First-principles data

crystal & space group & method & result \\
\hline
IrFe$_{3}$La$_{4}$Si$_{4}$ & #115 & DFT (r2SCAN) & closest Fe–Si contact distance 2.39 angstrom; closest Ir–Si contact distance 2.39 angstrom; closest La–Fe contact distance 3.08 angstrom \\
Cu$_{3}$Li$_{4}$NaF$_{12}$ & #204 & DFT (r2SCAN) & closest Cu–F contact distance 1.85 angstrom; closest Li–F contact distance 1.99 angstrom; closest Na–F contact distance 2.65 angstrom \\
In$_{4}$Fr$_{2}$O$_{7}$ & #162 & DFT (r2SCAN) & closest In–O contact distance 2.08 angstrom; closest Fr–O contact distance 3.20 angstrom \\
ThTl3 & Pm-3m & DFT (r2SCAN) & closest Th–Tl contact distance 3.40 angstrom \\
AlIrVTi & #216 & DFT (r2SCAN) & closest Ti–Ir contact distance 2.66 angstrom; closest Ti–V contact distance 2.66 angstrom; closest V–Al contact distance 2.66 angstrom \\
NiNa$_{4}$TeO$_{6}$ & #2 & r2SCAN+U & closest Te–O contact distance 1.90 angstrom; closest Ni–O contact distance 2.10 angstrom; closest Na–O contact distance 2.24 angstrom \\
C$_{32}$H$_{28}$CuN$_{4}$O$_{8}$ & #2 & r2SCAN+rVV10 & closest H–C contact distance 1.07 angstrom; closest C–O contact distance 1.21 angstrom; distance between nearest carbon atoms 1.35 angstrom; closest N–C contact distance 1.37 angstrom; closest N–Cu contact distance 2.00 angstrom \\
SnTiS$_{4}$ & #10 & r2SCAN+rVV10 & closest Ti–S contact distance 2.44 angstrom; closest Sn–S contact distance 2.53 angstrom \\
Ta$_{2}$CuLaO$_{7}$Br & #123 & DFT (r2SCAN) & closest Ta–O contact distance 1.78 angstrom; closest Cu–O contact distance 1.83 angstrom; closest La–O contact distance 2.66 angstrom; closest Cu–Br contact distance 2.75 angstrom \\
ZrYSr$_{2}$O$_{6}$ & #14 & DFT (r2SCAN) & closest Zr–O contact distance 2.10 angstrom; closest Y–O contact distance 2.24 angstrom; closest Sr–O contact distance 2.51 angstrom \\
ZnPtFeTi & #216 & DFT (r2SCAN) & closest Fe–Zn contact distance 2.63 angstrom; closest Ti–Fe contact distance 2.63 angstrom \\
C$_{15}$H$_{15}$NO$_{2}$ & #2 & r2SCAN+rVV10 & closest H–O contact distance 0.98 angstrom; closest H–N contact distance 1.04 angstrom; closest C–H contact distance 1.08 angstrom; closest C–O contact distance 1.28 angstrom; distance between nearest carbon atoms 1.37 angstrom \\